Computed values

Within DFT-r2SCAN, YHgPb2 [P4/mmm] is found to have an energy above the convex hull of 5 meV per atom, an E$_{coh}$ per atom of 2.95 eV/atom, a density of states at the Fermi energy of 0.49 per eV per atom, a bare linear specific-heat coefficient γ$_b$ of 4.64 mJ/(mol K²), a mass density of 10.96 g cm⁻³ and a SOC-corrected formation energy of -0.425 eV/atom. NiHfP [Pnma] was studied in DFT-r2SCAN, where its energy above the convex hull equals 47 meV per atom, its E$_{coh}$ per atom equals 5.91 eV/atom, its density of states at the Fermi energy equals 0.44 per eV per atom, its bare linear specific-heat coefficient γ$_b$ equals 3.12 mJ/(mol K²), its mass density equals 10.84 g cm⁻³ and its SOC-corrected formation energy equals -1.112 eV/atom.